Simulation summary

ScMnCsSe3 (Cmcm, orthorhombic) by r2SCAN+rVV10 -> ΔHf -1.6 eV/atom
Sr(OH)Br·4H2O (P-1, triclinic) by r2SCAN+rVV10 -> ΔHf -1.4 eV/atom
V3B7 (C2/m, monoclinic) by DFT (r2SCAN) -> ΔHf -0.7 eV/atom
InAgMg2Ba (I4mm, tetragonal) by vdW-DF -> ΔHf -0.3 eV/atom
PbCu6O2(SeO3)2Cl5 (C2/m) by r2SCAN+U+rVV10 -> ΔHf -0.9 eV/atom
CuCo2Ge2 (Pmma, orthorhombic) by DFT (r2SCAN) -> ΔHf -0.1 eV/atom
CuLaSe2 (P21/c, monoclinic) by DFT (r2SCAN) -> ΔHf -1.5 eV/atom
In2Ba2O5 (Pmm2, orthorhombic) by DFT (r2SCAN) -> ΔHf -2.3 eV/atom